DFT results

Formula; Space group; Theory; Result; measured
SrMgAgAl2; Imm2; r2SCAN; "shear modulus 28.9 GPa; Young's modulus 73.4 GPa; Poisson ratio 0.27; density 3.89 g/cm³; hydrostatic bulk modulus 53.0 GPa; universal anisotropy index 0.28"; -
V5NiRu6; Immm, #71; r2SCAN; "shear modulus 89.6 GPa; Young's modulus 240 GPa; Poisson ratio 0.34; density 9.67 g/cm³; hydrostatic bulk modulus 252 GPa; universal anisotropy index 0.69"; -
C2H3AgN6O2; P21/c, #14; r2SCAN+rVV10; "shear modulus 12.9 GPa; Young's modulus 34.0 GPa; Poisson ratio 0.31; density 3.07 g/cm³; hydrostatic bulk modulus 26.1 GPa; universal anisotropy index 6.1"; -
Mg2Ge3O8; C2/m, #12; r2SCAN; "shear modulus 65 GPa; Young's modulus 171 GPa"; -
Sc4PdInAl2; R-3m, #166; r2SCAN; "shear modulus 34.5 GPa; Young's modulus 91.5 GPa; Poisson ratio 0.33; density 4.76 g/cm³; hydrostatic bulk modulus 87.3 GPa; universal anisotropy index 3.0"; -
Cs4Au3; I-43d, #220; r2SCAN; "shear modulus 5.0 GPa; Young's modulus 13.0 GPa; Poisson ratio 0.30; density 5.91 g/cm³; hydrostatic bulk modulus 10.7 GPa; universal anisotropy index 0.62"; -
Rb2NaGaSb2; Ibam; r2SCAN+rVV10; "shear modulus 11.3 GPa; Young's modulus 28.6 GPa; Poisson ratio 0.27; density 4.12 g/cm³; hydrostatic bulk modulus 20.3 GPa; universal anisotropy index 0.70"; -
Ba3As4O; P21/c; r2SCAN+rVV10; "shear modulus 16.7 GPa; Young's modulus 43.0 GPa; Poisson ratio 0.29; density 5.34 g/cm³; hydrostatic bulk modulus 33.3 GPa; universal anisotropy index 0.25"; -
AgBi3Se5; C2/m, #12; r2SCAN+rVV10; "shear modulus 18.2 GPa; Young's modulus 48.1 GPa; Poisson ratio 0.32; density 7.61 g/cm³; hydrostatic bulk modulus 44.3 GPa; universal anisotropy index 0.98"; -
SrTiSi2O7; Cmcm, #63; r2SCAN; "shear modulus 50.4 GPa; Young's modulus 130 GPa; Poisson ratio 0.29; density 3.68 g/cm³; hydrostatic bulk modulus 98.3 GPa; universal anisotropy index 2.9"; -
KZr(HPO4)(PO4); P2/c, #13; r2SCAN; "shear modulus 25.6 GPa; Young's modulus 65.4 GPa; Poisson ratio 0.28; density 2.83 g/cm³; hydrostatic bulk modulus 47.6 GPa; universal anisotropy index 1.8"; -
cubic Lu2O3; -; r2SCAN; "shear modulus 75 GPa; Young's modulus 195 GPa"; shear modulus = 69.31 GPa (Mn2O3 type, polycrystal, 293 K, 96% dense, resonance), Young's modulus = 204 GPa